With r2SCAN+U, we obtain for MoMn$_{2}$CaBa$_{4}$O$_{12}$ (R3m) an electron DOS mass m$_{de}$ of 10 m0, a conduction-band effective DOS at 300 K of 8.2e+20 cm⁻³, an energy separation to the next conduction band of the same spin of 0.01 eV, a hole eff. mass of 6.4 m0, a density of states effective mass of holes of 5.1 m0 and a VB effective density of states at 300 K of 2.9e+20 cm⁻³.

Calculations on SrPa2N4 (Cmcm) with DFT-r2SCAN yield an electron DOS mass m$_{de}$ of 1.2 m0, a conduction-band effective DOS at 300 K of 3.5e+19 cm⁻³, an energy offset of the second conduction band from the first of 0.21 eV, a hole eff. mass of 1.3 m0, a density of states effective mass of holes of 1.8 m0 and a VB effective density of states at 300 K of 6.1e+19 cm⁻³.

With r2SCAN+U, we obtain for NiCd$_{2}$Rb$_{3}$F$_{9}$ (P-3m1) an electron DOS mass m$_{de}$ of 0.48 m0, a conduction-band effective DOS at 300 K of 8.3e+18 cm⁻³, an energy separation to the next conduction band of the same spin of 0.88 eV, a hole eff. mass of 3.2 m0, a density of states effective mass of holes of 8.4 m0 and a VB effective density of states at 300 K of 6.1e+20 cm⁻³.

Calculations on NbTe$_{3}$O$_{9}$ (Cc) with DFT-r2SCAN yield an electron DOS mass m$_{de}$ of 1.8 m0, a conduction-band effective DOS at 300 K of 6e+19 cm⁻³, an energy separation to the next conduction band of the same spin of 2.09 eV, a hole eff. mass of 3.0 m0, a density of states effective mass of holes of 2.7 m0 and a VB effective density of states at 300 K of 1.1e+20 cm⁻³.